First-principles data

Within PBE+D3(BJ), Hf1 S1 Se1 (space group #156) is found to have a cell volume of 68.58 Å³ and a number of atoms in the cell of 3.

Within r2SCAN+D3(BJ), Ga1 In1 S3 (space group #194) is found to have a cell volume (Z = 2) of 208.8 Å³.